Simulation summary

L21 TiMn2Al; DFT (PBEsol); total magnetic moment: 2.96 μB per formula unit
Cu3Mn3Te8 (R-3m, rhombohedral); r2SCAN meta-GGA; total magnetic moment: 10.15 μB per formula unit
YMnSi (P4/nmm, tetragonal); DFT (PBEsol) (remark: other calculations of this phase find no net moment); total magnetic moment: 1.85 μB per formula unit
NaFe2F6 (P321, trigonal); r2SCAN+U (remark: the magnetic order is undecided); total magnetic moment: 1.00 μB per formula unit
RuCo4Ni3 (Pmm2, orthorhombic); MGGAC (remark: another spin order may be lower); total magnetic moment: 10.24 μB per formula unit
Sr4V2O9 (P63/m, hexagonal); r2SCAN meta-GGA; total magnetic moment: 0.00 μB per formula unit
Cu4Si2SeS5 (Cm, monoclinic); r2SCAN meta-GGA; total magnetic moment: 0.00 μB per formula unit
Co3Ga (Immm, orthorhombic); r2SCAN meta-GGA; total magnetic moment: 5.11 μB per formula unit
Ru2Co2Ni (R3m, rhombohedral); DFT-LDA (remark: another spin order may be lower); total magnetic moment: 3.31 μB per formula unit
YIrB (P213, cubic); DFT (PBE); total magnetic moment: 0.00 μB per formula unit
Li5AlTe4 (P21/m, monoclinic); PBE+D3; total magnetic moment: 0.00 μB per formula unit
Ag2SnTe3 (Cmc21, orthorhombic); r2SCAN+rVV10; total magnetic moment: 0.00 μB per formula unit
Na2MoF6 (P-31m, trigonal); HSE06 hybrid DFT; total magnetic moment: 2.00 μB per formula unit
calcium gallate (R-3m, rhombohedral); HSE06 hybrid DFT; total magnetic moment: 0.00 μB per formula unit
Mg2Ga4O2S5Cl2 (P-3m1, trigonal); r2SCAN meta-GGA; total magnetic moment: 0.00 μB per formula unit
MoAlGe (P3212); r2SCAN meta-GGA; total magnetic moment: 0.00 μB per formula unit
pyrite-type NiS2 (Pa-3); r2SCAN+rVV10; total magnetic moment: 0.00 μB per formula unit
Sr4ScV3O12 (I4/mmm, tetragonal); r2SCAN+U; total magnetic moment: 2.0 μB per formula unit
LiTi2B2H2 (R-3m, rhombohedral); DFT (PBEsol); total magnetic moment: 0.00 μB per formula unit
Ga3AlN4 (P63mc, hexagonal); HSE06 hybrid DFT; total magnetic moment: 0.00 μB per formula unit
Y2Mn2O5 (Pnma, orthorhombic); r2SCAN+U; total magnetic moment: 0.00 μB per formula unit
potassium hypochromate (Pnma, orthorhombic); r2SCAN+U (remark: the magnetic order is undecided); total magnetic moment: 0.00 μB per formula unit
BaFeSbO6 (P312, trigonal); PBEsol+SOC (remark: another spin order may be lower); total magnetic moment: 3.00 μB per formula unit
SrHf7N8 (Fm-3m, cubic); r2SCAN meta-GGA; total magnetic moment: 0.00 μB per formula unit